Simulation summary

Formula & Symmetry & Method & Result \\
\hline
orthorhombic perovskite CeBaO$_{3}$ & Pnma, no. 62 & HSE06 & electronic permittivity 4.42; refractive index 2.10; birefringence 0.019; reflectance below the gap 0.126; electronic polarisability 10.9 Å³ per formula unit \\
Cu2ZrF8 & I222 & HSE06 & electronic permittivity 2.41; refractive index 1.55; birefringence 0.065; reflectance below the gap 0.047; electronic polarisability 10.6 Å³ per formula unit \\
Zn2NBr & Pna21 & HSE06 & electronic permittivity 4.56; refractive index 2.13; birefringence 0.058; reflectance below the gap 0.131; electronic polarisability 9.34 Å³ per formula unit \\
monoclinic AgV$_{2}$P$_{3}$O$_{11}$ & C2/c, no. 15 & HSE06 & electronic permittivity 3.27; refractive index 1.81; birefringence 0.096; reflectance below the gap 0.083; electronic polarisability 20.4 Å³ per formula unit \\
monoclinic Bi$_{4}$O$_{9}$B$_{2}$ & P2$_{1}$/c, no. 14 & HSE06 & electronic permittivity 4.77; refractive index 2.18; birefringence 0.039; reflectance below the gap 0.138; electronic polarisability 27.2 Å³ per formula unit \\
monoclinic CoZnSr$_{3}$O$_{6}$ & C2/c, no. 15 & r²SCAN+U and PBEsol+U & electronic permittivity 5.39; ionic permittivity 8.84; refractive index 2.32; birefringence 0.234; reflectance below the gap 0.158; electronic polarisability 20.1 Å³ per formula unit \\
monoclinic Ag$_{2}$F$_{3}$ & C2/c, no. 15 & HSE06 & electronic permittivity 3.63; refractive index 1.91; birefringence 0.310; reflectance below the gap 0.097; electronic polarisability 8.15 Å³ per formula unit \\
monoclinic BaBiO$_{5}$N & Cm, no. 8 & r2SCAN & electronic permittivity 3.38; refractive index 1.84; birefringence 0.110; reflectance below the gap 0.087; electronic polarisability 14.1 Å³ per formula unit; highest polar longitudinal frequency 1478 cm-1 \\